Computed values

GGA-PBEsol predicts that N4OsRu (Pmn21) (2:2 superlattice) has a mean atomic volume of 8.9 Å3/atom.
HSE gives AcGa(PO4)2 (P-3) a computed band gap of 7.18 eV.
r²SCAN gives GaInNi4Zr2 (P-3m1) a computed band gap of 0.00 eV.
r2SCAN+rVV10 with HSE06 band edges gives the cubic TiRu(110)/monoclinic SrBi2O4(100) interface, fit 2 (remark: this method failed a lab check: a barrier's change between two metals on one substrate) an Ec − EF at the interface of 0.309 eV and an EF − Ev at the interface of 3.22 eV.
r²SCAN predicts that Bi2Cu2O4S2Zr (I4/mmm) has a bismuth electric field gradient (Vzz) of -11.5 ×10²¹ V/m², an EFG asymmetry (Bi) of 0.00, a magnitude of CQ(Bi) of 117 MHz, a max. NQR freq. (Bi) of 19.6 MHz, a copper electric field gradient (Vzz) of -0.89 ×10²¹ V/m² and an EFG asymmetry (Cu) of 0.00.
r2SCAN+rVV10 gives CH4CsN3 (Pnma) a vibrational contribution to the free energy at 50 K of 198 meV per atom, a vibrational contribution to the free energy at 100 K of 196 meV per atom, a vibrational contribution to the free energy at 200 K of 186 meV per atom, a vibrational contribution to the free energy at 298 K of 172 meV per atom, a vibrational contribution to the free energy at 600 K of 108 meV per atom and a vibrational contribution to the free energy at 1000 K of -18 meV per atom.
r2SCAN+rVV10 gives a V(110)/polar orthorhombic hafnia-type HfO2(210) stack (remark: this method failed a lab check: a work of adhesion's change between two substrates) an interfacial cleavage energy of 2.16 J/m², a work of adhesion (lesser of the work of separation and twice the metal surface energy) of 2.16 J/m² and a contact angle θ of 105 °.
SevenNet-0 (machine-learned potential) gives Cr incorporated on the Nb sublattice in Au2Nb (P6/mmm) (1 out of 9) a substitutional energy of 0.48 eV.
r²SCAN predicts that Zr2AgNi3In2 (P-4m2) (-1.5% uniaxial strain along [001]) has an average DOS within approximately ±0.2 eV of the Fermi level of 0.634 states/eV per atom, a strain energy of 0.581 meV per atom and a uniaxial stress (+ tensile, − compressive) of -0.940 GPa.
r²SCAN gives Sc2Ir5Sn (Pbam) a ⟨V_Bader⟩(Sc) of 9.0 Å^3, a ⟨V_Bader⟩(Ir) of 18.5 Å^3 and a ⟨V_Bader⟩(Sn) of 15.5 Å^3.
r2SCAN+SOC predicts that negative charge carriers (e⁻) in β-B4LaO12Sc3 (remark: The electrons are so heavy that they may hop rather than move in bands, which the calculation assumes) has a Seebeck coefficient (1e+18 cm⁻³ doping, 600 K) of -910 μV/K, a Seebeck coefficient (1e+19 cm⁻³ doping, 600 K) of -713 μV/K, a Seebeck coefficient (1e+20 cm⁻³ doping, 600 K) of -514 μV/K and a Seebeck coefficient (1e+21 cm⁻³ doping, 600 K) of -317 μV/K.
r2SCAN with independent particles and HSE06's gap, where absorption reaches 1 per μm gives CsCuSe4Sm2 (Cmcm) (gap: HSE06, wavelength: 589, thickness: 500) (remark: by direct transitions alone, 1.23 eV above the indirect gap) an E(α = 1 μm⁻¹) of 2.91 eV.
r²SCAN predicts that BKO4Si (P31c) has a n(O 2p) per atom summed over filled states of 5.1 and a centre of gravity of the occupied O 2p states with respect to the top of the valence band of -3.04 eV.
HSE gives N incorporated on the O sublattice in CaO8V2Zr (I-4m2) (site multiplicity 8, Wyckoff letter i, coordinates 0.2, 0, 0.66) (remark: further charges may be stable) a (3+/2+) charge transition level above the VBM of 1.53 eV, a (3+/2+) charge transition level below the CBM of 2.45 eV, a (2+/0) charge transition level above the VBM of 1.65 eV, a (2+/0) charge transition level below the CBM of 2.33 eV, a (0/-) charge transition level above the VBM of 1.92 eV and a (0/-) charge transition level below the CBM of 2.06 eV.
r²SCAN gives CeFO4V (C2/m) an electron effective mass of 50.00 m₀.
GGA-PBEsol gives ordered InTe0.5S0.5 (Pmn21) (uniaxial [001] strain of +2.4%) a strain energy of 3.741 meV per atom and a uniaxial stress (+ tensile, − compressive) of 1.808 GPa.
DFT-LDA predicts that GeMgP2 (I-42d) (pressure: 4.5 GPa) has a computed smallest direct gap of 1.024 eV. Experimentally, GeMgP2 (sphalerite, F-43m) at ambient pressure has a band gap of 2.0 eV.
r²SCAN predicts that Sn2TbZn (P4/nmm) (remark: metallic, and in good metals electrons carry most of the heat) has a B/G ratio of 1.86, a vl of 3.76 km/s, a transverse elastic wave velocity vt of 2.10 km/s, an average sound velocity of 2.34 km/s, a Debye temperature θD of 244 K and an amorphous limit of the lattice thermal conductivity of 0.54 W m-1 K-1.
r²SCAN predicts that Ca2InO6Ru (C2/m) has a ΔE_hull of 28 meV per atom, a cohesive energy of the solid of 5.20 eV/atom and a theoretical density of 5.30 g/cm3.
r²SCAN gives GaNi4Ti (C2/m) a K0 of 194 GPa.
r²SCAN gives the Al4Tb(013) surface (Imma) an E_surf of 1.19 J/m².
r2SCAN+U gives Sr2VO(PO4)2 (Cc) a dE_g/dP of -36.1 meV/GPa, a computed bandgap volume deformation potential αV of 3.75 eV, a computed V(∂Eg^dir/∂V) of 3.90 eV, a d ln M/d ln V of 0.33 and a bulk modulus of 104 GPa.
DSH predicts that ordered CdSe0.75Te0.25 (Pm) has a computed band gap of 1.64 eV.
r2SCAN+rVV10 predicts that PdTe2 (Pnma) has an electronic density of states at the Fermi level N(EF) of 0.42 per eV per atom.